When Ba2Cu(PO4)2 [No. 12] (at 600 K) is calculated with r²SCAN, the frequency below which phonons contribute 50% of κL in 100 nm grains is 58 1/cm and the frequency below which phonons contribute 90% of κL in 100 nm grains is 334 1/cm.
We ran r2SCAN with HSE06 band edges on Zr replacing Er (ZrEr) in ErMoO4Cl [No. 12] (remark: further charges may be stable) and found that its photoluminescence linewidth at 300 K for recombination of a valence-band hole with the defect in charge state 0 is 0.72 eV.
When lithium tetraselenophosphate [No. 31] (-2.4% biaxial strain in the (010) plane, other dimensions held) is calculated with rMS-RPBEl (remark: doubtful), the average electron effective mass is 0.66 mₑ.
When Sc4SbTe4 [C2/m] (-2% uniaxial strain along [001]) is calculated with GGA-PBEsol, the minimum optical phonon frequency ω_min at the Γ point (imaginary modes negative) is 61.96 1/cm.